Calculated properties

Q: What does HSE06 + SOC give for conduction-band electrons in calcium zirconate (Cmcm, No. 63)?
A: The Seebeck coefficient at 900 K and a carrier concentration of 1e+18 cm⁻³ is -616 μV/K, the Seebeck coefficient at 900 K and a carrier concentration of 1e+19 cm⁻³ is -419 μV/K, the Seebeck coefficient at 900 K and a carrier concentration of 1e+20 cm⁻³ is -230 μV/K and the Seebeck coefficient at 900 K and a carrier concentration of 1e+21 cm⁻³ is -99 μV/K.

Task: estimate the r2SCAN + SOC result for holes in Al7BN8 (Cm).
Answer: Seebeck coefficient at 900 K and a carrier concentration of 1e+18 cm⁻³ 783 μV/K, Seebeck coefficient at 900 K and a carrier concentration of 1e+19 cm⁻³ 585 μV/K, Seebeck coefficient at 900 K and a carrier concentration of 1e+20 cm⁻³ 390 μV/K and Seebeck coefficient at 900 K and a carrier concentration of 1e+21 cm⁻³ 214 μV/K

Task: estimate the r2SCAN + SOC result for conduction-band electrons in Sr2P2S6 (P2_1/c, No. 14).
Answer: Seebeck coefficient at 900 K and a carrier concentration of 1e+18 cm⁻³ -738 μV/K, Seebeck coefficient at 900 K and a carrier concentration of 1e+19 cm⁻³ -539 μV/K, Seebeck coefficient at 900 K and a carrier concentration of 1e+20 cm⁻³ -342 μV/K and Seebeck coefficient at 900 K and a carrier concentration of 1e+21 cm⁻³ -153 μV/K

Task: estimate the HSE06 + SOC result for holes in Bi3AsS3 (P2_1/m, No. 11).
Answer: Seebeck coefficient at 900 K and a carrier concentration of 1e+18 cm⁻³ 14 μV/K, Seebeck coefficient at 900 K and a carrier concentration of 1e+19 cm⁻³ 46 μV/K, Seebeck coefficient at 900 K and a carrier concentration of 1e+20 cm⁻³ 171 μV/K and Seebeck coefficient at 900 K and a carrier concentration of 1e+21 cm⁻³ 96 μV/K

Task: estimate the HSE06 + SOC result for holes in silver nitrate phase II.
Answer: Seebeck coefficient at 900 K and a carrier concentration of 1e+18 cm⁻³ 755 μV/K, Seebeck coefficient at 900 K and a carrier concentration of 1e+19 cm⁻³ 557 μV/K, Seebeck coefficient at 900 K and a carrier concentration of 1e+20 cm⁻³ 359 μV/K and Seebeck coefficient at 900 K and a carrier concentration of 1e+21 cm⁻³ 169 μV/K

Task: estimate the HSE06 + SOC result for holes in SrMgNiH4 (strontium magnesium nickel hydride) (P2_13, No. 198).
Answer: Seebeck coefficient at 900 K and a carrier concentration of 1e+18 cm⁻³ 811 μV/K, Seebeck coefficient at 900 K and a carrier concentration of 1e+19 cm⁻³ 613 μV/K, Seebeck coefficient at 900 K and a carrier concentration of 1e+20 cm⁻³ 414 μV/K and Seebeck coefficient at 900 K and a carrier concentration of 1e+21 cm⁻³ 217 μV/K

Q: What does r2SCAN + SOC give for conduction-band electrons in bismuth niobate (C2/c, No. 15)?
A: The Seebeck coefficient at 900 K and a carrier concentration of 1e+18 cm⁻³ is -796 μV/K, the Seebeck coefficient at 900 K and a carrier concentration of 1e+19 cm⁻³ is -598 μV/K, the Seebeck coefficient at 900 K and a carrier concentration of 1e+20 cm⁻³ is -400 μV/K and the Seebeck coefficient at 900 K and a carrier concentration of 1e+21 cm⁻³ is -210 μV/K.

Q: What does HSE06 + SOC give for holes in LiAlP2S6 (C2/c)?
A: The Seebeck coefficient at 900 K and a carrier concentration of 1e+18 cm⁻³ is 766 μV/K, the Seebeck coefficient at 900 K and a carrier concentration of 1e+19 cm⁻³ is 568 μV/K, the Seebeck coefficient at 900 K and a carrier concentration of 1e+20 cm⁻³ is 370 μV/K and the Seebeck coefficient at 900 K and a carrier concentration of 1e+21 cm⁻³ is 177 μV/K.

Q: What does HSE06 + SOC give for electrons in AgHg2InS4 (I-42m)?
A: The Seebeck coefficient at 900 K and a carrier concentration of 1e+18 cm⁻³ is -362 μV/K, the Seebeck coefficient at 900 K and a carrier concentration of 1e+19 cm⁻³ is -183 μV/K and the Seebeck coefficient at 900 K and a carrier concentration of 1e+20 cm⁻³ is -66 μV/K.

Task: estimate the HSE06 + SOC result for holes in BaSrMgBi2 intermetallic (Cmc2_1, No. 36).
Answer: Seebeck coefficient at 900 K and a carrier concentration of 1e+18 cm⁻³ 6 μV/K, Seebeck coefficient at 900 K and a carrier concentration of 1e+19 cm⁻³ 215 μV/K and Seebeck coefficient at 900 K and a carrier concentration of 1e+20 cm⁻³ 159 μV/K

Task: estimate the HSE06 + SOC result for holes in HgCdS2 (mercury cadmium sulfide) (Pna2_1, No. 33).
Answer: Seebeck coefficient at 900 K and a carrier concentration of 1e+18 cm⁻³ 713 μV/K, Seebeck coefficient at 900 K and a carrier concentration of 1e+19 cm⁻³ 516 μV/K, Seebeck coefficient at 900 K and a carrier concentration of 1e+20 cm⁻³ 320 μV/K and Seebeck coefficient at 900 K and a carrier concentration of 1e+21 cm⁻³ 139 μV/K

Task: estimate the HSE06 + SOC result for holes in zinc phosphorus triselenide (R-3, No. 148).
Answer: Seebeck coefficient at 900 K and a carrier concentration of 1e+18 cm⁻³ 707 μV/K, Seebeck coefficient at 900 K and a carrier concentration of 1e+19 cm⁻³ 509 μV/K, Seebeck coefficient at 900 K and a carrier concentration of 1e+20 cm⁻³ 312 μV/K and Seebeck coefficient at 900 K and a carrier concentration of 1e+21 cm⁻³ 126 μV/K

Task: estimate the HSE06 + SOC result for holes in CaAl2O(BO3)2 (R-3c) (remark: The holes are so heavy that they may hop rather than move in bands, which the calculation assumes).
Answer: Seebeck coefficient at 900 K and a carrier concentration of 1e+18 cm⁻³ 862 μV/K, Seebeck coefficient at 900 K and a carrier concentration of 1e+19 cm⁻³ 664 μV/K, Seebeck coefficient at 900 K and a carrier concentration of 1e+20 cm⁻³ 465 μV/K and Seebeck coefficient at 900 K and a carrier concentration of 1e+21 cm⁻³ 265 μV/K

Task: estimate the HSE06 + SOC result for conduction-band electrons in Cs2LiAsO4 (Cmc2_1, No. 36).
Answer: Seebeck coefficient at 900 K and a carrier concentration of 1e+18 cm⁻³ -526 μV/K, Seebeck coefficient at 900 K and a carrier concentration of 1e+19 cm⁻³ -330 μV/K and Seebeck coefficient at 900 K and a carrier concentration of 1e+20 cm⁻³ -150 μV/K

Q: What does r2SCAN + SOC give for holes in Al4GeO8 (C2/m) (remark: The holes are so heavy that they may hop rather than move in bands, which the calculation assumes)?
A: The Seebeck coefficient at 900 K and a carrier concentration of 1e+18 cm⁻³ is 804 μV/K, the Seebeck coefficient at 900 K and a carrier concentration of 1e+19 cm⁻³ is 606 μV/K, the Seebeck coefficient at 900 K and a carrier concentration of 1e+20 cm⁻³ is 407 μV/K and the Seebeck coefficient at 900 K and a carrier concentration of 1e+21 cm⁻³ is 210 μV/K.

Task: estimate the r2SCAN + SOC result for holes in Sr2CuZn2P3 (strontium copper zinc phosphide) (P6_3/mmc, No. 194) (remark: The undoped crystal's own electrons and holes change the coefficient by 10 μV/K or more up to 10¹⁹ per cm³ at 600 K and up to 10²⁰ at 900 K, and the second set's often at heavier doping and lower temperature too. Those values hang on the gap, and on giving electrons and holes the same relaxation time. r2SCAN usually makes a gap too narrow. HSE06 gives these bands a gap of 0.81 eV).
Answer: Seebeck coefficient at 900 K and a carrier concentration of 1e+19 cm⁻³ 108 μV/K, Seebeck coefficient at 900 K and a carrier concentration of 1e+20 cm⁻³ 195 μV/K and Seebeck coefficient at 900 K and a carrier concentration of 1e+21 cm⁻³ 42 μV/K

Task: estimate the r2SCAN + SOC result for electrons in GeSe2 (Fdd2).
Answer: Seebeck coefficient at 900 K and a carrier concentration of 1e+18 cm⁻³ -687 μV/K, Seebeck coefficient at 900 K and a carrier concentration of 1e+19 cm⁻³ -489 μV/K, Seebeck coefficient at 900 K and a carrier concentration of 1e+20 cm⁻³ -290 μV/K and Seebeck coefficient at 900 K and a carrier concentration of 1e+21 cm⁻³ -102 μV/K

Task: estimate the r2SCAN + SOC result for holes in SrAg2Te2 (P-3m1).
Answer: Seebeck coefficient at 900 K and a carrier concentration of 1e+18 cm⁻³ 608 μV/K, Seebeck coefficient at 900 K and a carrier concentration of 1e+19 cm⁻³ 413 μV/K, Seebeck coefficient at 900 K and a carrier concentration of 1e+20 cm⁻³ 230 μV/K and Seebeck coefficient at 900 K and a carrier concentration of 1e+21 cm⁻³ 88 μV/K

Q: What does HSE06 + SOC give for holes in Cs3BAs2 (C2/c, No. 15)?
A: The Seebeck coefficient at 900 K and a carrier concentration of 1e+18 cm⁻³ is 780 μV/K, the Seebeck coefficient at 900 K and a carrier concentration of 1e+19 cm⁻³ is 582 μV/K, the Seebeck coefficient at 900 K and a carrier concentration of 1e+20 cm⁻³ is 384 μV/K and the Seebeck coefficient at 900 K and a carrier concentration of 1e+21 cm⁻³ is 186 μV/K.

Q: What does HSE06 + SOC give for holes in hafnium diphosphide (Pnma, No. 62)?
A: The Seebeck coefficient at 900 K and a carrier concentration of 1e+18 cm⁻³ is 0 μV/K, the Seebeck coefficient at 900 K and a carrier concentration of 1e+19 cm⁻³ is 1 μV/K, the Seebeck coefficient at 900 K and a carrier concentration of 1e+20 cm⁻³ is 3 μV/K and the Seebeck coefficient at 900 K and a carrier concentration of 1e+21 cm⁻³ is 19 μV/K.

Task: estimate the HSE06 + SOC result for holes in Si2SeS3 (Cm).
Answer: Seebeck coefficient at 900 K and a carrier concentration of 1e+18 cm⁻³ 748 μV/K, Seebeck coefficient at 900 K and a carrier concentration of 1e+19 cm⁻³ 550 μV/K, Seebeck coefficient at 900 K and a carrier concentration of 1e+20 cm⁻³ 352 μV/K and Seebeck coefficient at 900 K and a carrier concentration of 1e+21 cm⁻³ 155 μV/K

Q: What does HSE06 + SOC give for holes in ZnBeSi2N4 (I-4, No. 82)?
A: The Seebeck coefficient at 900 K and a carrier concentration of 1e+18 cm⁻³ is 893 μV/K, the Seebeck coefficient at 900 K and a carrier concentration of 1e+19 cm⁻³ is 694 μV/K, the Seebeck coefficient at 900 K and a carrier concentration of 1e+20 cm⁻³ is 496 μV/K and the Seebeck coefficient at 900 K and a carrier concentration of 1e+21 cm⁻³ is 301 μV/K.

Q: What does HSE06 + SOC give for electrons in ZnInPS (R3m)?
A: The Seebeck coefficient at 900 K and a carrier concentration of 1e+18 cm⁻³ is -409 μV/K, the Seebeck coefficient at 900 K and a carrier concentration of 1e+19 cm⁻³ is -220 μV/K and the Seebeck coefficient at 900 K and a carrier concentration of 1e+20 cm⁻³ is -81 μV/K.

Q: What does r2SCAN + SOC give for conduction-band electrons in post-perovskite CaPtO3?
A: The Seebeck coefficient at 900 K and a carrier concentration of 1e+18 cm⁻³ is -807 μV/K, the Seebeck coefficient at 900 K and a carrier concentration of 1e+19 cm⁻³ is -610 μV/K, the Seebeck coefficient at 900 K and a carrier concentration of 1e+20 cm⁻³ is -412 μV/K and the Seebeck coefficient at 900 K and a carrier concentration of 1e+21 cm⁻³ is -218 μV/K.

Task: estimate the HSE06 result for conduction-band electrons in rock-salt terbium bismuthide.
Answer: Seebeck coefficient at 900 K and a carrier concentration of 1e+18 cm⁻³ -13 μV/K, Seebeck coefficient at 900 K and a carrier concentration of 1e+19 cm⁻³ -13 μV/K, Seebeck coefficient at 900 K and a carrier concentration of 1e+20 cm⁻³ -15 μV/K and Seebeck coefficient at 900 K and a carrier concentration of 1e+21 cm⁻³ -24 μV/K

Task: estimate the r2SCAN + SOC result for electrons in Tb2O2Te (I4/mmm).
Answer: Seebeck coefficient at 900 K and a carrier concentration of 1e+18 cm⁻³ -724 μV/K, Seebeck coefficient at 900 K and a carrier concentration of 1e+19 cm⁻³ -534 μV/K, Seebeck coefficient at 900 K and a carrier concentration of 1e+20 cm⁻³ -336 μV/K and Seebeck coefficient at 900 K and a carrier concentration of 1e+21 cm⁻³ -135 μV/K

Task: estimate the HSE06 + SOC result for conduction-band electrons in Bi12SnO20 (bismuth tin oxide) (I23, No. 197).
Answer: Seebeck coefficient at 900 K and a carrier concentration of 1e+18 cm⁻³ -679 μV/K, Seebeck coefficient at 900 K and a carrier concentration of 1e+19 cm⁻³ -481 μV/K, Seebeck coefficient at 900 K and a carrier concentration of 1e+20 cm⁻³ -285 μV/K and Seebeck coefficient at 900 K and a carrier concentration of 1e+21 cm⁻³ -106 μV/K

Task: estimate the r2SCAN + SOC result for conduction-band electrons in Li2C6H4O8S2·2H2O (P-1, No. 2) (remark: The electrons are so heavy that they may hop rather than move in bands, which the calculation assumes).
Answer: Seebeck coefficient at 900 K and a carrier concentration of 1e+18 cm⁻³ -755 μV/K, Seebeck coefficient at 900 K and a carrier concentration of 1e+19 cm⁻³ -556 μV/K, Seebeck coefficient at 900 K and a carrier concentration of 1e+20 cm⁻³ -357 μV/K and Seebeck coefficient at 900 K and a carrier concentration of 1e+21 cm⁻³ -150 μV/K

Q: What does r2SCAN + SOC give for holes in Ca5Ta4O15 (calcium tantalum oxide) (P-3m1, No. 164)?
A: The Seebeck coefficient at 900 K and a carrier concentration of 1e+18 cm⁻³ is 784 μV/K, the Seebeck coefficient at 900 K and a carrier concentration of 1e+19 cm⁻³ is 586 μV/K, the Seebeck coefficient at 900 K and a carrier concentration of 1e+20 cm⁻³ is 390 μV/K and the Seebeck coefficient at 900 K and a carrier concentration of 1e+21 cm⁻³ is 212 μV/K.

Q: What does HSE06 + SOC give for electrons in LiYSe2 (R-3m)?
A: The Seebeck coefficient at 900 K and a carrier concentration of 1e+18 cm⁻³ is -653 μV/K, the Seebeck coefficient at 900 K and a carrier concentration of 1e+19 cm⁻³ is -455 μV/K, the Seebeck coefficient at 900 K and a carrier concentration of 1e+20 cm⁻³ is -261 μV/K and the Seebeck coefficient at 900 K and a carrier concentration of 1e+21 cm⁻³ is -100 μV/K.

Q: What does HSE06 + SOC give for conduction-band electrons in K2Cd(SeO3)2 (R-3m, No. 166)?
A: The Seebeck coefficient at 900 K and a carrier concentration of 1e+18 cm⁻³ is -715 μV/K, the Seebeck coefficient at 900 K and a carrier concentration of 1e+19 cm⁻³ is -518 μV/K, the Seebeck coefficient at 900 K and a carrier concentration of 1e+20 cm⁻³ is -327 μV/K and the Seebeck coefficient at 900 K and a carrier concentration of 1e+21 cm⁻³ is -168 μV/K.

Q: What does r2SCAN + SOC give for holes in BaMg2Sn2 intermetallic (P4/nmm, No. 129) (remark: The undoped crystal's own electrons and holes change the coefficient by 10 μV/K or more up to 10²¹ per cm³ at 300 K, up to 10²¹ at 600 K and up to 10²¹ at 900 K, and the second set's often at heavier doping and lower temperature too. Those values, of which some even have their sign reversed, hang on the overlap, and on giving electrons and holes the same relaxation time. r2SCAN can close a real gap. HSE06 gives these bands no gap)?
A: The Seebeck coefficient at 900 K and a carrier concentration of 1e+18 cm⁻³ is -1 μV/K and the Seebeck coefficient at 900 K and a carrier concentration of 1e+19 cm⁻³ is -1 μV/K.